{"compound": "TiLa₂O₅", "space_group": "Pnma", "method": "DFT (PBEsol)", "conventional cell volume [Å³]": 485.8, "number of formula units Z": 4}
{"compound": "RhRbAs", "space_group": "P4/nmm", "method": "r2SCAN+rVV10", "conventional cell volume [Å³]": 180.3, "number of atoms in the cell": 6, "volume per atom [Å³]": 30.05}
{"compound": "Cr₃KS₅", "space_group": "C2/m", "method": "DFT (r2SCAN)", "conventional cell volume [Å³]": 690.8, "number of atoms in the cell": 36}
{"compound": "Ti2TcO6", "space_group": "Pbcn", "method": "DFT (r2SCAN)", "conventional cell volume [Å³]": 376.9, "number of formula units Z": 4, "volume per atom [Å³]": 10.47}